DFT results

According to r²SCAN, Al14Ag3Ca2 (space group R-3m) has a unit-cell volume (hexagonal axes) of 1046 Å³, a number of formula units Z of 3 and a volume per atom of 18.35 Å³.

At the PBEsol level, CuSrAs (space group P63/mmc) shows a unit-cell volume (6 atoms) of 129.8 Å³.

According to HSE06, BaSr2S3 (space group P-3m1) has a unit-cell volume (6 atoms) of 175.3 Å³.

According to PW91, ordered W0.75Mo0.25 (space group P2/m) has a unit-cell volume of 64.46 Å³ and a number of atoms in the cell of 4.

At the PBEsol level, NbTiAsSe (space group Pmc21) shows a unit-cell volume of 137.6 Å³, a number of atoms in the cell of 8 and a volume per atom of 17.20 Å³.

According to PBE+D3(BJ), SbAsF6 (space group Pm) (remark: doubtful) has a unit-cell volume (Z = 1) of 133.5 Å³.

According to PBEsol, IrNi3Y2 (space group R-3m) has a unit-cell volume (hexagonal axes) of 277.6 Å³ and a number of atoms in the cell of 18.

According to r2SCAN+rVV10, In3Tl2Rh5Nb5Li5 (space group C2) has a unit-cell volume (40 atoms) of 628.0 Å³.